Computed values

With r²SCAN+rVV10, we obtain for BiIn$_{2}$Zn in P4/mmm, No. 123 a lightness in the CIE L*a*b* color space of 95, an a* of 1, a colour coordinate b* of 0.00 and a C*$_{ab}$ of 1. With DFT (r2SCAN), we obtain for Rh$_{3}$Ba$_{4}$C$_{5}$ in C2/m, No. 12 a lightness in the CIE L*a*b* color space of 68, an a* of -5, a colour coordinate b* of 1 and a C*$_{ab}$ of 5. With DFT (r2SCAN), we obtain for Ru$_{2}$VMg in P4/mmm, No. 123 a lightness in the CIE L*a*b* color space of 81, an a* of 1, a colour coordinate b* of -2 and a C*$_{ab}$ of 2. With DFT (r2SCAN), we obtain for AuMg$_{5}$ in Cmmm, No. 65 a lightness in the CIE L*a*b* color space of 93, an a* of 0.00, a colour coordinate b* of -2 and a C*$_{ab}$ of 3. With DFT (r2SCAN), we obtain for Ti$_{2}$ZrGe in Cmcm, No. 63 a lightness in the CIE L*a*b* color space of 76, an a* of 0.00, a colour coordinate b* of 1 and a C*$_{ab}$ of 1. Calculations on Fe$_{6}$LaSi$_{6}$ in P6/mmm, No. 191 with DFT (r2SCAN) yield a lightness in the CIE L*a*b* color space of 76, an a* of -3, a colour coordinate b* of 4 and a C*$_{ab}$ of 5. With DFT (r2SCAN), we obtain for Be$_{2}$CaGe$_{2}$ in P4/nmm, No. 129 a lightness in the CIE L*a*b* color space of 69, an a* of 0.00, a colour coordinate b* of -3 and a C*$_{ab}$ of 3. Calculations on La2Ru2Ir3B4 in Fmmm with DFT (r2SCAN) yield a lightness in the CIE L*a*b* color space of 75, an a* of -1, a colour coordinate b* of 1 and a C*$_{ab}$ of 1. Calculations on GaPdNiSr in R3m, No. 160 with DFT (r2SCAN) yield a lightness in the CIE L*a*b* color space of 79, an a* of 1, a colour coordinate b* of 3 and a C*$_{ab}$ of 3. With DFT (r2SCAN), we obtain for Sc2Mg5Al in Amm2 a lightness in the CIE L*a*b* color space of 82, an a* of 0.00, a colour coordinate b* of 6 and a C*$_{ab}$ of 6. With DFT (r2SCAN), we obtain for InNbSb in Fddd, No. 70 a lightness in the CIE L*a*b* color space of 77, an a* of 2, a colour coordinate b* of -1 and a C*$_{ab}$ of 2. Calculations on PtRhNiHf in Pmmm, No. 47 with DFT (r2SCAN) yield a lightness in the CIE L*a*b* color space of 79, an a* of -1, a colour coordinate b* of -5 and a C*$_{ab}$ of 5. Calculations on GaNi$_{2}$Ti$_{2}$ in P4/mbm, No. 127 with DFT (r2SCAN) yield a lightness in the CIE L*a*b* color space of 81, an a* of 2, a colour coordinate b* of 0.00 and a C*$_{ab}$ of 2. Calculations on InZrHf in I4mm, No. 107 with DFT (r2SCAN) yield a lightness in the CIE L*a*b* color space of 78, an a* of 1, a colour coordinate b* of -2 and a C*$_{ab}$ of 2. Calculations on SnRh$_{3}$Hf$_{2}$ in P-3m1, No. 164 with DFT (r2SCAN) yield a lightness in the CIE L*a*b* color space of 69, an a* of 5, a colour coordinate b* of -1 and a C*$_{ab}$ of 5. Calculations on ZnAg$_{2}$Zr in P4mm, No. 99 with DFT (r2SCAN) yield a lightness in the CIE L*a*b* color space of 80, an a* of 2, a colour coordinate b* of 10 and a C*$_{ab}$ of 10.